DFT results

protactinium titanium oxide PaTiO4 (P2/c)
functional: r²SCAN
AFM–PM transition temperature TN: 52 K
mean-field transition temperature TMF: 77 K
Curie–Weiss temperature: 17 K
magnon energy bandwidth: 54 meV
maximum spin wave speed c_max: 12 km s⁻¹
velocity of the slowest spin waves: 5.4 km s⁻¹

Hf3C2F (P-3m1), on the lattice of Hf3C2N
functional: GGA-PBEsol
remark: without LO-TO splitting
highest optical phonon frequency at Γ: 684 cm^-1

SrZr4(AsO4)6 (R-3), arsenic-site molybdenum
functional: r²SCAN with HSE06 band edges
remark: further charges may be stable
charge-state transition level (+1/-1) referenced to the VBM: 4.03 eV
charge-state transition level (+1/-1) under the CBM: 2.38 eV

ErPt2Sn (P63/mmc)
functional: r²SCAN
density of states at the Fermi level with spin-orbit coupling: 0.42 per eV per atom

Zr2TiAu intermetallic (P4/mmm), (110) surface, 6.6 Å film
functional: r²SCAN+SOC
E_vac − EF: 3.84 eV

Zr7C2N5 (C2/m), neutral zirconium monovacancy (site 4 of 4), 42-atom cell
functional: OFR2
density of states N(E) averaged over approximately EF ± 0.4 eV: 0.242 states/eV per atom

silver titanium oxide Ag2Ti4O9 (C2/m), oxygen-site carbon, site 4i at 0.48 0 0.14, in equilibrium with the phases into which the crystal would decompose
functional: r²SCAN with HSE06 band edges
defect formation energy ΔHD,q (q = +4, EF = EV): 4.39 eV
defect formation energy ΔHD,q (q = +3, EF = EV): 5.87 eV
defect formation energy ΔHD,q (q = +2, EF = EV): 7.10 eV
defect formation energy ΔHD,q (q = +1, EF = EV): 9.27 eV
defect formation energy ΔHD,q (q = -1, EF = EV): 12.01 eV
defect formation energy ΔHD,q (q = -2, EF = EV): 14.05 eV

FeCo3Ni3 (R3m)
functional: optPBE-vdW
net magnetization: 1.28 μ_B/atom